First-principles data

r²SCAN predicts that PtRhRu2 in Pmma, orthorhombic has an imaginary part of the dielectric constant due to interband transitions at 3 eV of 19 and an imaginary part of the dielectric constant due to interband transitions at 5 eV of 4.6.